Computed values

At the r²SCAN level, RuSi2 (Cmce) shows a rms displacement along one axis at 298 K (Ru) of 0.049 Å and a rms displacement along one axis at 298 K (Si) of 0.061 Å.
According to r²SCAN, Ca2Zn2P3 (C2/m) has a rms displacement along one axis at 298 K (Ca) of 0.093 Å, a rms displacement along one axis at 298 K (Zn) of 0.098 Å and a rms displacement along one axis at 298 K (P) of 0.085 Å.
According to r2SCAN+rVV10, CaYCuTe3 (P21/m) has a rms displacement along one axis at 298 K (Ca) of 0.121 Å, a rms displacement along one axis at 298 K (Y) of 0.104 Å, a rms displacement along one axis at 298 K (Cu) of 0.148 Å and a rms displacement along one axis at 298 K (Te) of 0.108 Å.
At the r2SCAN+rVV10 level, Ba2TeS (R-3m) shows a rms displacement along one axis at 298 K (Ba) of 0.107 Å, a rms displacement along one axis at 298 K (Te) of 0.108 Å and a rms displacement along one axis at 298 K (S) of 0.112 Å.
At the r²SCAN level, monazite-type CaSO4 shows a rms displacement along one axis at 298 K (Ca) of 0.093 Å, a rms displacement along one axis at 298 K (S) of 0.077 Å and a rms displacement along one axis at 298 K (O) of 0.106 Å.
According to r²SCAN, BaSb2O6 (P-31m) has a rms displacement along one axis at 298 K (Ba) of 0.095 Å, a rms displacement along one axis at 298 K (Sb) of 0.069 Å and a rms displacement along one axis at 298 K (O) of 0.092 Å.
According to r²SCAN, Li2BaBe4O6 (P4/ncc) has a rms displacement along one axis at 298 K (Li) of 0.107 Å, a rms displacement along one axis at 298 K (Ba) of 0.078 Å, a rms displacement along one axis at 298 K (Be) of 0.071 Å and a rms displacement along one axis at 298 K (O) of 0.074 Å.
At the r2SCAN+rVV10 level, SrCaSe2 (R-3m) shows a rms displacement along one axis at 298 K (Sr) of 0.094 Å, a rms displacement along one axis at 298 K (Ca) of 0.097 Å and a rms displacement along one axis at 298 K (Se) of 0.092 Å.
At the r2SCAN+U level, 9R-BaMnO3 shows a rms displacement along one axis at 298 K (Ba) of 0.080 Å, a rms displacement along one axis at 298 K (Mn) of 0.059 Å and a rms displacement along one axis at 298 K (O) of 0.079 Å.
At the r2SCAN+U level, Sr4NiO6 (R-3c) shows a rms displacement along one axis at 298 K (Sr) of 0.078 Å, a rms displacement along one axis at 298 K (Ni) of 0.059 Å and a rms displacement along one axis at 298 K (O) of 0.081 Å.
At the r²SCAN level, Sr3HoRhO6 (R-3c) shows a rms displacement along one axis at 298 K (Sr) of 0.074 Å, a rms displacement along one axis at 298 K (Ho) of 0.062 Å, a rms displacement along one axis at 298 K (Rh) of 0.055 Å and a rms displacement along one axis at 298 K (O) of 0.081 Å.
At the r²SCAN level, CuTi2O2(PO4)2 (P2_1/c) shows a rms displacement along one axis at 298 K (Cu) of 0.087 Å, a rms displacement along one axis at 298 K (Ti) of 0.068 Å, a rms displacement along one axis at 298 K (P) of 0.065 Å and a rms displacement along one axis at 298 K (O) of 0.094 Å.
According to r2SCAN+U, α-CrPO4 has a rms displacement along one axis at 298 K (Cr) of 0.058 Å, a rms displacement along one axis at 298 K (P) of 0.059 Å and a rms displacement along one axis at 298 K (O) of 0.076 Å.
At the r2SCAN+rVV10 level, KGeH (P21/m) shows a rms displacement along one axis at 298 K (K) of 0.154 Å, a rms displacement along one axis at 298 K (Ge) of 0.129 Å and a rms displacement along one axis at 298 K (H) of 0.193 Å.
According to r²SCAN, BaY2ZnO5 (Pnma) has a rms displacement along one axis at 298 K (Ba) of 0.087 Å, a rms displacement along one axis at 298 K (Y) of 0.063 Å, a rms displacement along one axis at 298 K (Zn) of 0.072 Å and a rms displacement along one axis at 298 K (O) of 0.085 Å.
According to r²SCAN, ThB2O5 (C2/c) has a rms displacement along one axis at 298 K (Th) of 0.074 Å, a rms displacement along one axis at 298 K (B) of 0.092 Å and a rms displacement along one axis at 298 K (O) of 0.117 Å.
At the r²SCAN level, ScFe4P2 (P4_2/mnm) shows a rms displacement along one axis at 298 K (Sc) of 0.080 Å, a rms displacement along one axis at 298 K (Fe) of 0.083 Å and a rms displacement along one axis at 298 K (P) of 0.082 Å.
At the r2SCAN+rVV10 level, Bi2Sn3Se6 (R-3m) shows a rms displacement along one axis at 298 K (Bi) of 0.116 Å, a rms displacement along one axis at 298 K (Sn) of 0.122 Å and a rms displacement along one axis at 298 K (Se) of 0.105 Å.
According to r2SCAN+rVV10, SrZrSe3 (Pnma) has a rms displacement along one axis at 298 K (Sr) of 0.112 Å, a rms displacement along one axis at 298 K (Zr) of 0.094 Å and a rms displacement along one axis at 298 K (Se) of 0.093 Å.
According to r²SCAN, YNi3Ga2 (P6/mmm) has a rms displacement along one axis at 298 K (Y) of 0.097 Å, a rms displacement along one axis at 298 K (Ni) of 0.078 Å and a rms displacement along one axis at 298 K (Ga) of 0.081 Å.
According to r²SCAN, GdRu2B2 (Fddd) has a rms displacement along one axis at 298 K (Gd) of 0.088 Å, a rms displacement along one axis at 298 K (Ru) of 0.071 Å and a rms displacement along one axis at 298 K (B) of 0.086 Å.
At the r2SCAN+U level, MnIn2F6 (P-1) shows a rms displacement along one axis at 298 K (Mn) of 0.103 Å, a rms displacement along one axis at 298 K (In) of 0.101 Å and a rms displacement along one axis at 298 K (F) of 0.122 Å.